{"compound": "Sc2O3", "space_group": "Pna21", "method": "r²SCAN", "piezoelectric coefficient e33 along the direction of its maximum [C/m²]": 1.23, "maximum longitudinal piezoelectric coefficient d33 [pC/N]": 22.3, "maximum longitudinal piezoelectric voltage coefficient [mV m/N]": 112.0, "largest shear component of the piezoelectric tensor dij [pC/N]": 30.9, "hydrostatic piezoelectric charge coefficient [pC/N]": 0.7, "largest squared coupling factor of the longitudinal thickness mode [%]": 4.6}
{"compound": "monoclinic Sr₃GdSb₃", "space_group": "Cc", "method": "r²SCAN+rVV10", "energy above the convex hull [meV/atom]": 0.0, "crystal binding energy relative to isolated atoms [eV atom⁻¹]": 3.94, "crystal density [g/cc]": 5.60, "formation energy per atom including spin-orbit coupling [eV atom⁻¹]": -1.302}
{"compound": "cubic Rh₄Sn₃Pb₅", "space_group": "P-43m", "system": "+2.4% uniaxial strain along [110]", "method": "SevenNet-l3i5 (machine-learned potential)", "lowest optical phonon frequency at Γ (imaginary shown as negative) [cm⁻¹]": 28.36}
{"compound": "tetragonal Pr₂MgNi₂", "space_group": "P4/mbm", "method": "r²SCAN", "1D u_rms(Pr) at 298 K [angstrom]": 0.099, "1D u_rms(Mg) at 298 K [angstrom]": 0.117, "1D u_rms(Ni) at 298 K [angstrom]": 0.125}